Simulation summary

* Pd3As2O8 (P-1, no. 2): DFT-r2SCAN elastic stiffness C44 35.4 GPa, elastic stiffness C55 27.5 GPa, elastic stiffness C66 60.4 GPa, elastic stiffness C14 -17.0 GPa, elastic stiffness C15 33.2 GPa, elastic stiffness C16 -37.8 GPa
* Pt2O3F2 (P-1, no. 2): DFT-r2SCAN elastic stiffness C24 9.0 GPa, elastic stiffness C25 -1.6 GPa, elastic stiffness C34 4.7 GPa, elastic stiffness C35 -8.4 GPa
* V2AgO6 (P-1, no. 2): DFT-r2SCAN elastic stiffness C24 9.9 GPa, elastic stiffness C25 -5.5 GPa, elastic stiffness C26 10.3 GPa, elastic stiffness C34 40.6 GPa, elastic stiffness C35 -14.4 GPa, elastic stiffness C36 5.1 GPa
* DySCl (P21/c, no. 14): DFT-r2SCAN elastic stiffness C44 28.5 GPa, elastic stiffness C55 22.0 GPa, elastic stiffness C66 30.7 GPa, elastic stiffness C15 13.5 GPa, elastic stiffness C25 -7.3 GPa, elastic stiffness C35 -1.5 GPa
* In2AgY2 (Amm2, no. 38): DFT-r2SCAN elastic stiffness C11 81.0 GPa, elastic stiffness C12 44.5 GPa, elastic stiffness C13 48.5 GPa, elastic stiffness C22 128 GPa, elastic stiffness C23 54.7 GPa, elastic stiffness C33 107 GPa
* C14H18Cl2N6O6Pd (P-1, no. 2): r²SCAN+rVV10 elastic stiffness C44 4.6 GPa, elastic stiffness C55 4.6 GPa, elastic stiffness C66 5.7 GPa, elastic stiffness C14 -0.4 GPa, elastic stiffness C15 -1.0 GPa, elastic stiffness C16 0.2 GPa
* Sc2Au2Sn (P4/mbm): DFT-r2SCAN elastic stiffness C11 159 GPa, elastic stiffness C12 90.5 GPa, elastic stiffness C13 78.5 GPa, elastic stiffness C33 138 GPa, elastic stiffness C44 56.7 GPa, elastic stiffness C66 49.7 GPa
* Fe2Ba2P2N (C2/m, no. 12): DFT-r2SCAN elastic stiffness C46 5.3 GPa
* Pd3Se2 (Cmcm, no. 63): DFT-r2SCAN elastic stiffness C11 158 GPa, elastic stiffness C12 102 GPa, elastic stiffness C13 111 GPa, elastic stiffness C22 172 GPa, elastic stiffness C23 105 GPa, elastic stiffness C33 194 GPa
* TlZn4Sb3O12 (R3): DFT-r2SCAN elastic stiffness C11 201 GPa, elastic stiffness C12 106 GPa, elastic stiffness C13 88.8 GPa, elastic stiffness C33 206 GPa, elastic stiffness C44 54.2 GPa, elastic stiffness C14 -3.2 GPa
* Ti6Sr2O13 (C2/m, no. 12): r²SCAN+U elastic stiffness C44 65.3 GPa, elastic stiffness C55 50.8 GPa, elastic stiffness C66 54.7 GPa, elastic stiffness C15 7.2 GPa, elastic stiffness C25 5.9 GPa, elastic stiffness C35 23.6 GPa
* LaSbAs2 (Cm): r²SCAN+rVV10 elastic stiffness C11 119 GPa, elastic stiffness C12 23.5 GPa, elastic stiffness C13 27.8 GPa, elastic stiffness C22 135 GPa, elastic stiffness C23 52.4 GPa, elastic stiffness C33 101 GPa
* HfNiRu2B (P4/mmm): DFT-r2SCAN elastic stiffness C11 472 GPa, elastic stiffness C12 137 GPa, elastic stiffness C13 128 GPa, elastic stiffness C33 439 GPa, elastic stiffness C44 97.9 GPa, elastic stiffness C66 119 GPa
* AuBa2GeSi2 (Fmmm, no. 69): DFT-r2SCAN elastic stiffness C11 141 GPa, elastic stiffness C12 24.7 GPa, elastic stiffness C13 29.6 GPa, elastic stiffness C22 97.9 GPa, elastic stiffness C23 26.6 GPa, elastic stiffness C33 136 GPa
* ZnBa2Te2F2 (P-4m2, no. 115): r²SCAN+rVV10 and r²SCAN elastic stiffness C11 93.0 GPa, elastic stiffness C12 24.4 GPa, elastic stiffness C13 37.4 GPa, elastic stiffness C33 50.1 GPa, elastic stiffness C44 33.3 GPa, elastic stiffness C66 24.4 GPa
* FeMnGe (Pnma, no. 62): DFT-r2SCAN elastic stiffness C44 83.4 GPa, elastic stiffness C55 63.3 GPa, elastic stiffness C66 116 GPa
* Ir3Ti2Zr (P4/mmm, no. 123): DFT-r2SCAN elastic stiffness C11 333 GPa, elastic stiffness C12 149 GPa, elastic stiffness C13 177 GPa, elastic stiffness C33 368 GPa, elastic stiffness C44 87.0 GPa, elastic stiffness C66 80.5 GPa
* Sr2TaN3 (C2/c): DFT-r2SCAN elastic stiffness C11 131 GPa, elastic stiffness C12 41.8 GPa, elastic stiffness C13 39.8 GPa, elastic stiffness C22 157 GPa, elastic stiffness C23 50.6 GPa, elastic stiffness C33 144 GPa
* YSiTe3 (P-31m): r²SCAN+rVV10 elastic stiffness C11 66.5 GPa, elastic stiffness C12 16.2 GPa, elastic stiffness C13 8.6 GPa, elastic stiffness C33 26.6 GPa, elastic stiffness C44 8.6 GPa, elastic stiffness C15 3.6 GPa
* GaIr2Ca2Si (P4mm, no. 99): DFT-r2SCAN elastic stiffness C11 195 GPa, elastic stiffness C12 57.7 GPa, elastic stiffness C13 39.8 GPa, elastic stiffness C33 85.7 GPa, elastic stiffness C44 40.4 GPa, elastic stiffness C66 87.1 GPa
* TaSb3O8 (Pc, no. 7): DFT-r2SCAN elastic stiffness C46 -0.1 GPa
* C2H12N6O6S2Zn (Fdd2, no. 43): r²SCAN+rVV10 elastic stiffness C44 13.9 GPa, elastic stiffness C55 17.6 GPa, elastic stiffness C66 10.9 GPa
* MoTaCa2O6 (P21/c, no. 14): r²SCAN+U elastic stiffness C11 269 GPa, elastic stiffness C12 151 GPa, elastic stiffness C13 91.6 GPa, elastic stiffness C22 305 GPa, elastic stiffness C23 93.4 GPa, elastic stiffness C33 328 GPa
* C12H9ClN2O4 (P-1): r²SCAN+rVV10 elastic stiffness C24 1.4 GPa, elastic stiffness C25 -1.2 GPa, elastic stiffness C26 0.7 GPa, elastic stiffness C34 9.0 GPa, elastic stiffness C35 4.5 GPa, elastic stiffness C36 -1.0 GPa
* La5Sb4S (Immm, no. 71): r²SCAN+rVV10 elastic stiffness C44 21.7 GPa, elastic stiffness C55 64.6 GPa, elastic stiffness C66 22.9 GPa
* C12H14O4Zn (Cc): r²SCAN+rVV10 elastic stiffness C11 53.8 GPa, elastic stiffness C12 17.6 GPa, elastic stiffness C13 29.3 GPa, elastic stiffness C22 22.0 GPa, elastic stiffness C23 11.7 GPa, elastic stiffness C33 38.9 GPa
* Fe4BaO7 (P63/m, no. 176): r²SCAN+U elastic stiffness C11 215 GPa, elastic stiffness C12 111 GPa, elastic stiffness C13 83.2 GPa, elastic stiffness C33 218 GPa, elastic stiffness C44 53.2 GPa
* FeMg14CaO16 (Pmmm, no. 47): r²SCAN+U elastic stiffness C11 291 GPa, elastic stiffness C12 94.4 GPa, elastic stiffness C13 88.6 GPa, elastic stiffness C22 307 GPa, elastic stiffness C23 96.8 GPa, elastic stiffness C33 296 GPa
* UNa2S3 (C2/m, no. 12): DFT-r2SCAN elastic stiffness C46 3.7 GPa
* GaHCl2 (C2/c, no. 15): r²SCAN+rVV10 elastic stiffness C44 2.2 GPa, elastic stiffness C55 6.2 GPa, elastic stiffness C66 5.4 GPa, elastic stiffness C15 -1.9 GPa, elastic stiffness C25 -0.2 GPa, elastic stiffness C35 -3.1 GPa
* InAgSeS (Cc, no. 9): r²SCAN+rVV10 and r²SCAN elastic stiffness C11 72.9 GPa, elastic stiffness C12 35.9 GPa, elastic stiffness C13 45.2 GPa, elastic stiffness C22 77.5 GPa, elastic stiffness C23 48.7 GPa, elastic stiffness C33 59.4 GPa
* CuIn2SeS3 (P1): DFT-r2SCAN elastic stiffness C24 -0.2 GPa, elastic stiffness C25 -1.4 GPa, elastic stiffness C26 2.2 GPa, elastic stiffness C34 -1.6 GPa, elastic stiffness C35 -0.3 GPa, elastic stiffness C36 0.6 GPa